Computed values

## Pd<sub>2</sub>B (Pnnm)
DFT (r2SCAN) results
Re ε<sub>r</sub> at 633 nm wavelength: 5.4
imaginary part of the relative permittivity at 633 nm: 11

## Ti2HfNbRu4 (P4/mmm)
MACE-MPA-0 (machine-learned potential) results
lowest zone-centre optic mode frequency (negative when imaginary): 105.9 cm-1